C10H7ClO (Pna21) by r2SCAN+rVV10 shifted to the HSE06 gap => refractive index at 589 nm for light polarized along a 2.07, index of refraction for b-polarized light (589 nm) 2.14, refractive index at 589 nm for light polarized along c 1.75
CsSrTaO4 (P21/m) by r2SCAN shifted to the HSE06 gap => index of refraction for b-polarized light (589 nm) 1.69, n(589 nm) nearly ⊥ ab 1.70, n (λ = 589 nm, E at 3° to a) 1.75